Calculated properties

According to DFT (PBE), PbSrHfNbO6 (F-43m, #216) has a cell volume of 556.7 Å³ and a number of atoms in the cell of 40.
According to hybrid DFT (HSE06), HgBeZn2S2Se2 (P2, #3) has a cell volume V (8 atoms) of 170.0 Å³.